crystal & symmetry & method & remark & result \\
\hline
AuAl co-doped with Ag (5 of 12 Au sites) and Ga (6 of 12 Al sites) & - & r2SCAN & it fails the test of stability & volume change on formation from the elements -1.15 %; energy of formation ΔEf -0.191 eV/atom; E(compound) − E(competing phases) 0.083 eV/atom \\
cubic Rh7Ti4Si6 & Im-3m, #229 & r2SCAN & - & E_above_hull 47 meV/atom; energy of cohesion 5.92 eV atom⁻¹; DOS at EF 0.34 per eV per atom; bare electronic specific heat coefficient γ 13.6 mJ/(mol K²); density 7.46 g/cc \\